DFT results

Formula; Symmetry; System; Theory; Remark; Result
tetragonal TaO2 (100)/B3 AlSb (111)A, fit 2; -; -; r²SCAN+rVV10; -; "shortest distance across 1.77 Å; interface dipole -0.290 eV"
coesite (SiO2); C2/c; N on O's site, site 8f at 0.21 0.46 0.98; r²SCAN with HSE06 band edges; -; emission width at 300 K (electron capture at charge 0) 0.88 eV
Ti2SnO6; P-31m; -; the study of doping limits (r²SCAN, against HSE06's band edges); -; "n-type doping limit below the conduction-band bottom -0.39 eV; p-type doping limit above the valence-band top 1.64 eV"
amorphous Si12Te82Se6; -; -; r²SCAN+rVV10; a learned potential made the glass; "density 5.200 g/cm³; Young's modulus 18.370 GPa; mean coordination 2.352; mean bond length 2.683 Å; formation energy 0.053 eV/atom"
MgGaVO4; P4_122; temp. 600 K; r²SCAN+U; -; "lattice thermal conductivity (a) 14 W/(m K); lattice thermal conductivity (b) 14 W/(m K); lattice thermal conductivity (c) 13 W/(m K)"
Sr3ZnCoO6; C2/c; neutral Sr vacancy, site 4e at 0 0.11 0.25, Sr-rich; r²SCAN+U; -; formation energy 8.58 eV
ZnCrIrO6; P42nm; -; DFT (r2SCAN); -; "states at the Fermi level per eV per atom of its element (Zn 3d) 0.031; states at the Fermi level per eV per atom of its element (Cr 3d) 0.28; states at the Fermi level per eV per atom of its element (Ir 5d) 0.24; states at the Fermi level per eV per atom of its element (O 2p) 0.091"
K2PtPu3O12; P1; -; hybrid DFT (HSE06); -; calculated least direct gap 2.12 eV